Calculated properties

crystal	space group	functional	remark	result
gallium mononitride	P6_3/mmc	rVV10	-	unit cell volume 63.96 Å³; number of atoms in the cell 4; volume per atom 15.99 Å³
vanadium aluminium carbide MAX phase	P6_3/mmc	rev-vdW-DF2	-	unit cell volume (Z = 2) 94.88 Å³
Cs2CaTe2	Ibam	r²SCAN	-	unit cell volume (20 atoms) 1014 Å³
Mg2Te3O8	C2/c	HSE06	-	unit cell volume 767.0 Å³; number of atoms in the cell 52
LuMoGe (lutetium molybdenum germanide)	Pnma	r²SCAN	-	unit cell volume 223.6 Å³; number of atoms in the cell 12
Si2O3Se	C2	r2SCAN+rVV10	-	unit cell volume (Z = 2) 204.1 Å³
ordered Sr0.5Ca0.5SnO3	Fm-3m	r²SCAN	-	unit cell volume 529.7 Å³; number of atoms in the cell 40
LaNbSe4 (lanthanum niobium selenide)	P2/c	r2SCAN+rVV10	-	unit cell volume 318.8 Å³; number of atoms in the cell 12; volume per atom 26.57 Å³
Ti4WCo3	P4/mmm	EAM (force field)	-	unit cell volume (8 atoms) 119.5 Å³; volume per atom 14.93 Å³
MnRhCu14 intermetallic	Amm2	r²SCAN	-	unit cell volume 378.9 Å³; number of formula units Z 2
ordered Hf0.5Ti0.5GeO4	I-4	rSCAN	-	unit cell volume 237.2 Å³; number of atoms in the cell 24
α-AuO2F6	-	r2SCAN+D3(BJ)	-	unit cell volume (Z = 1) 112.7 Å³
Ba2GaNbO6	Fm-3m	HSE06	-	unit cell volume 520.3 Å³; number of atoms in the cell 40
Ni2Sn2Al intermetallic	P-3m1	HSE12s	-	unit cell volume (Z = 1) 81.39 Å³
KSmCu2As2 (potassium samarium copper arsenide)	P-3m1	r²SCAN	-	unit cell volume (Z = 1) 133.3 Å³; volume per atom 22.21 Å³
Zr2TeSe2	C2/c	r²SCAN	-	unit cell volume 496.8 Å³; number of formula units Z 4
LaTi2Ga2 intermetallic	I4/mmm	PBEsol	-	unit cell volume 205.6 Å³; number of atoms in the cell 10; volume per atom 20.56 Å³
ZnCN2	P63/mmc	r2SCAN+D4	-	unit cell volume 83.92 Å³; number of atoms in the cell 8; volume per atom 10.49 Å³
Sc4NiPt3Se14 (scandium nickel platinum selenide)	R-3m	PET-OMat-S (machine-learned potential)	-	unit cell volume (hexagonal axes) 1465 Å³; number of atoms in the cell 66
Sr2TiSnO6 (strontium titanium tin oxide)	P4/mmm	AM05	-	unit cell volume 127.7 Å³; number of formula units Z 1
thallium thiogallate	I4/mcm	HSE06	-	unit cell volume (16 atoms) 390.1 Å³
InPCl6	P312	BEEF-vdW	-	unit cell volume (8 atoms) 220.8 Å³
La3BC2O	Cmcm	r²SCAN	-	unit cell volume (28 atoms) 483.3 Å³
2H-barium manganese trioxide	P6_3/mmc	r²SCAN	not the ground state	unit cell volume 137.4 Å³; number of atoms in the cell 10; volume per atom 13.74 Å³
ZrTiGe (zirconium titanium germanide)	P-62m	r²SCAN	-	unit cell volume 163.1 Å³; number of atoms in the cell 9; volume per atom 18.12 Å³
Cs4HfTe4 (cesium hafnium telluride)	P-43m	PBE	-	unit cell volume (9 atoms) 473.6 Å³
Pd9NiAg2 intermetallic	P4/mmm	PBEsol	-	unit cell volume 174.4 Å³; number of atoms in the cell 12
ordered Ga0.5Sc0.5N	C2/m	PBEsol	-	unit cell volume (16 atoms) 165.7 Å³
Ga2Si2O7	P-1	r²SCAN	-	unit cell volume 121.0 Å³; number of formula units Z 1
Rb2CdSe2O6	R-3m	MACE-MPA-0 (machine-learned potential)	-	unit cell volume (hexagonal axes) 599.2 Å³; number of formula units Z 3
LuPtGe (lutetium platinum germanide)	Pnma	r²SCAN	-	unit cell volume (12 atoms) 222.0 Å³
AuSbS3	P2_1/m	r2SCAN+rVV10	-	unit cell volume (10 atoms) 240.1 Å³; volume per atom 24.01 Å³